CoMnSe₂ (space group P-3m1, no. 164) / r²SCAN+rVV10 / unit cell volume (Z = 1) 72.48 Å³
ordered Ga₀.₅Al₀.₅Sb (space group P-4m2, no. 115) / r²SCAN / unit cell volume 116.9 Å³ / number of atoms in the cell 4